Task: estimate the r²SCAN+rVV10 result for VTe2 (space group P-6m2).
Answer: avg. Bader vol. (V) 11.6 Å³ and avg. Bader vol. (Te) 33.2 Å³

Task: estimate the r2SCAN result for YFe$_6$Si$_6$ (space group P6/mmm, #191).
Answer: avg. Bader vol. (Y) 13.1 Å³, avg. Bader vol. (Fe) 11.3 Å³ and avg. Bader vol. (Si) 14.6 Å³

Q: What does r2SCAN give for Ti4CrRu3 (space group P4/mmm)?
A: The avg. Bader vol. (Ti) is 9.6 Å³, the avg. Bader vol. (Cr) is 16.9 Å³ and the avg. Bader vol. (Ru) is 20.0 Å³.

Q: What does r²SCAN+rVV10 give for PbGa$_2$Br$_2$Cl$_2$ (space group C2/m, #12)?
A: The avg. Bader vol. (Pb) is 24.2 Å³, the avg. Bader vol. (Ga) is 23.5 Å³, the avg. Bader vol. (Br) is 38.3 Å³ and the avg. Bader vol. (Cl) is 31.1 Å³.